Computed values

monoclinic Na3Ag2AuF6 [C2/m, no. 12], +1.6% biaxial strain in (001), no Poisson relaxation by DFT (r2SCAN) → min. optical phonon freq. at Γ (imag. as negative) 34.59 cm^-1, mean electronic dielectric constant ε_∞ 3.123, zero-frequency electronic refractive index (directional average) 1.767
orthorhombic ScAl2N3 [Imm2, no. 44] by DFT (PBEsol) → min. optical phonon freq. at Γ (imag. as negative) 207.8 cm^-1, mean electronic dielectric constant ε_∞ 5.612, zero-frequency electronic refractive index (directional average) 2.369
trigonal InGaSTe [P-3m1, no. 164], -1.5% biaxial strain in (0001), no Poisson relaxation by PET-MAD-S 1.6+D3(BJ) (machine-learned potential) → min. optical phonon freq. at Γ (imag. as negative) 22.10 cm^-1
orthorhombic BaAu2P4 [Fddd, no. 70], (010) plane strained biaxially by +1% by PET-MAD-S 1.6 (machine-learned potential) → min. optical phonon freq. at Γ (imag. as negative) 11.86 cm^-1
rhombohedral TaNb2Au6 [R-3m, no. 166], external pressure of 8 GPa by DFT (PBEsol) → min. optical phonon freq. at Γ (imag. as negative) 54.53 cm^-1
BaCu2Si2N [I4/mmm] by MACE-MPA-0 (machine-learned potential) → min. optical phonon freq. at Γ (imag. as negative) 85.81 cm^-1
cubic Cu3AsS4 [P-43m, no. 215], external pressure of 0.5 GPa by DFT (r2SCAN) (remark: doubtful) → min. optical phonon freq. at Γ (imag. as negative) 79.19 cm^-1
orthorhombic Hf2SeS [Imma, no. 74] by DFT (PBEsol) → min. optical phonon freq. at Γ (imag. as negative) 83.92 cm^-1
trigonal Ba3HfZrTiO9 [P3m1, no. 156], (0001) plane strained biaxially by +2% by DFT (r2SCAN) → min. optical phonon freq. at Γ (imag. as negative) 70.42 cm^-1
orthorhombic Ba3Sr4O7 [Immm, no. 71], [001] axis strained uniaxially by -3.6% by DFT (PBEsol) → min. optical phonon freq. at Γ (imag. as negative) -35.54 cm^-1, mean electronic dielectric constant ε_∞ 4.095, zero-frequency electronic refractive index (directional average) 2.023
monoclinic InGa2SbAs2 [Cm, no. 8] by DFT (PBEsol) → min. optical phonon freq. at Γ (imag. as negative) 53.35 cm^-1, Tr(κ_L)/3 at 300 K 14.62 W/(m K), isotopically pure lattice thermal conductivity κ_pure at 300 K, averaged over x, y and z 14.74 W/(m K)
GdYIr3Ga [R3m], at 12 GPa by DFT (PBEsol) → min. optical phonon freq. at Γ (imag. as negative) 56.44 cm^-1
full-Heusler MnCo2Si, (001) plane strained biaxially by -1% by hybrid DFT (HSE06) → min. optical phonon freq. at Γ (imag. as negative) 274.2 cm^-1
tetragonal LaAuN [P4/nmm, no. 129] by DFT (PBEsol) → min. optical phonon freq. at Γ (imag. as negative) 72.93 cm^-1, e-ph resistivity at 300 K (I ∥ ab) 44.48 μΩ cm, phonon-limited electrical resistivity ρ_c at 300 K 21.89 μΩ cm, EPC constant λ 0.529, electronic mean free path ℓ at 300 K 6.301 nm
hexagonal CuInBi [P6_3mc, no. 186] by hybrid DFT (HSE06) → min. optical phonon freq. at Γ (imag. as negative) 34.72 cm^-1
tetragonal Ag2ZnGeTe4 [I-4, no. 82] by DFT (LDA) → min. optical phonon freq. at Γ (imag. as negative) 30.93 cm^-1
NiAs-type baria [P6_3/mmc, no. 194], (10-10) plane strained biaxially by -2% by AM05 → min. optical phonon freq. at Γ (imag. as negative) 88.29 cm^-1
monoclinic Ga3Al2N4P [Cm, no. 8], (010) plane strained biaxially by +2% by DFT (r2SCAN) → min. optical phonon freq. at Γ (imag. as negative) 114.2 cm^-1
VMnGa2 [F-43m] by hybrid DFT (HSE06) (remark: doubtful: a missing or small moment may come from starting with too little spin, or none) → min. optical phonon freq. at Γ (imag. as negative) 78.34 cm^-1
La2Ru2GeSi [P4mm], at 4 GPa by DFT (r2SCAN) → min. optical phonon freq. at Γ (imag. as negative) 99.43 cm^-1
MgAgAs-type TiPtGe, (001) plane strained biaxially by -0.8% by DFT (PBEsol) → min. optical phonon freq. at Γ (imag. as negative) 199.7 cm^-1
tetragonal Cu3Ag [I4/mmm, no. 139] by PET-MAD-S 1.6 (machine-learned potential) → min. optical phonon freq. at Γ (imag. as negative) 118.8 cm^-1
YAgGa [P63/mmc] by PET-OMAD-S (machine-learned potential) → min. optical phonon freq. at Γ (imag. as negative) -43.26 cm^-1
PbMg5Se6 [C2/m] by DFT (r2SCAN) → min. optical phonon freq. at Γ (imag. as negative) 66.23 cm^-1